Computed values

compound	symmetry	theory	result
TmPtP	P-6m2	PET-OMat-S (machine-learned potential)	unit cell volume (3 atoms) 55.71 Å³
FePt2Al	P4/mmm	PBE	conventional cell volume 115.3 Å³; number of atoms in the cell 8; volume per atom 14.41 Å³
La₂AgSeBr₅	Pm	r²SCAN	conventional cell volume (9 atoms) 254.4 Å³
chalcopyrite zinc germanium diarsenide	I4̄2d	BLYP	unit-cell volume 408.3 Å³; number of formula units Z 4
Ba3Ca	P63/mmc	PBEsol	volume of the conventional unit cell (8 atoms) 385.7 Å³; volume per atom 48.22 Å³
ErCo₂B₂C	I4/mmm	r²SCAN	volume of the conventional unit cell (12 atoms) 126.6 Å³
ZrNbTi₂Ge₂Si₆	C2	r²SCAN	unit-cell volume 365.3 Å³; number of formula units Z 2; volume per atom 15.22 Å³
Y4Zn4AlPb	P4/m	r²SCAN	conventional cell volume (Z = 1) 223.9 Å³
Ag₂HgGeO₄	Fmm2	r²SCAN	cell volume V (Z = 4) 489.6 Å³
Ta3NbNi2	Amm2	r²SCAN	conventional cell volume 184.6 Å³; number of atoms in the cell 12; volume per atom 15.39 Å³
Pb₄CdTe₅ (lead cadmium telluride)	Immm	PBEsol	cell volume V (Z = 2) 643.2 Å³; volume per atom 32.16 Å³
W2MoCrN4	P3m1	SevenNet-0 (machine-learned potential)	volume of the unit cell (Z = 1) 80.09 Å³
cubic antiperovskite Li₃SeF	-	PBEsol	volume of the conventional unit cell 61.43 Å³; number of atoms in the cell 5
TiAuGa	P-6m2	OFR2	cell volume V 96.27 Å³; number of atoms in the cell 6
BaMnWSiO₆	F4̄3m	CHGNet 0.3.0 (machine-learned potential)	unit cell volume (Z = 4) 541.2 Å³
LaAlGe	I41md	PBE	volume of the conventional unit cell (12 atoms) 284.0 Å³; volume per atom 23.67 Å³
CuGeON	Pmc2₁	r²SCANh	unit cell volume (8 atoms) 105.1 Å³
Sn2GePb5	Cmm2	SCAN+rVV10	cell volume V (16 atoms) 579.2 Å³
Fe-Au-Cd-Zn compound FeAu₂CdZn₄	R3̄m	PBEsol	volume of the conventional unit cell (hexagonal axes) 360.1 Å³; number of formula units Z 3
Y₂N (yttrium nitride)	I4₁/amd	PBEsol	volume of the conventional unit cell (12 atoms) 240.4 Å³
CsGeICl₂	Cm	r²SCAN	conventional cell volume (Z = 2) 380.9 Å³
Ga2SbP	P-4m2	PBE	unit cell volume 101.5 Å³; number of formula units Z 1
Hf₂VGe₂ (hafnium vanadium germanide)	P4/mbm	PET-OMat-S (machine-learned potential)	volume of the unit cell 174.4 Å³; number of atoms in the cell 10
BaSr2MgTe4	P2/m	MACE-MPA-0 (machine-learned potential)	unit cell volume 294.2 Å³; number of atoms in the cell 8; volume per atom 36.77 Å³
CeBe₃Ta₄O₁₂ (cerium beryllium tantalum oxide)	P1̄	r²SCAN+U	unit cell volume 205.6 Å³; number of formula units Z 1
CoRuSi₄ (cobalt ruthenium silicide)	I4₁/amd	MACE-MPA-0 (machine-learned potential)	cell volume V (Z = 4) 335.6 Å³; volume per atom 13.98 Å³
WMoN	P4/nmm	vdW-DF2	unit-cell volume (Z = 2) 77.66 Å³
NaC	I41/acd	LDA	volume of the unit cell (32 atoms) 530.1 Å³
Cs₂GeSnI₆	P4/m	PET-OMat-S (machine-learned potential)	conventional cell volume (10 atoms) 460.7 Å³
Ti2Co3CuGa2	Pn-3m	PBEsol	volume of the unit cell (16 atoms) 194.9 Å³
Sc₃ZrH₄S₂	P3m1	PBEsol	unit cell volume (Z = 1) 121.1 Å³
Pt3Cu	R-3m	MEAM (force field)	cell volume (hexagonal axes, Z = 3) 173.2 Å³